| formula | space group | method | remark | result |
|---|---|---|---|---|
| RbYMo₂O₆ | P4/mmm, No. 123 | DFT-PBE | - | conventional cell volume 125.9 Å³; number of formula units Z 1 |
| LiAgHgSnS₄ | I4̄, No. 82 | DFT-r2SCAN | - | conventional cell volume (Z = 2) 380.6 Å³ |
| KCoO₂ | P4₁2₁2, No. 92 | DFT-r2SCAN | - | conventional cell volume 243.0 Å³; number of formula units Z 4 |
| CuMg₂P₂N₅ | Cmc2₁, No. 36 | DFT-r2SCAN | - | conventional cell volume 434.0 Å³; number of atoms in the cell 40; volume per atom 10.85 Å³ |
| Hf₂C | P3̄m1, No. 164 | DFT-PBEsol | - | conventional cell volume (Z = 1) 48.19 Å³; volume per atom 16.06 Å³ |
| Nb₂RuNiSn₂ | I4̄2d, No. 122 | DFT-PBEsol | - | conventional cell volume 440.8 Å³; number of atoms in the cell 24; volume per atom 18.37 Å³ |
| ilmenite-type MgGeO₃ | - | DFT-r2SCAN | - | conventional cell volume (hexagonal axes) 291.0 Å³; number of atoms in the cell 30 |
| ZrTe | I4₁md, No. 109 | sX-LDA | - | conventional cell volume (8 atoms) 185.8 Å³ |
| Co₄N | Pm3̄m, No. 221 | PET-OMat-S (machine-learned potential) | - | conventional cell volume (5 atoms) 51.43 Å³ |
| PbNiF₆ | R3̄, No. 148 | r²SCAN+U | - | conventional cell volume (hexagonal axes, Z = 3) 322.1 Å³ |
| AuCu₄InSn₂ | Pmm2, No. 25 | DFT-HSE06 | doubtful: it relaxed to a cell whose proportions differ from the given one's by over 8% | conventional cell volume (Z = 1) 147.2 Å³ |
| SbPS4 | C2221 | SevenNet-l3i5+D3(BJ) (machine-learned potential) | - | conventional cell volume 586.9 Å³; number of formula units Z 4 |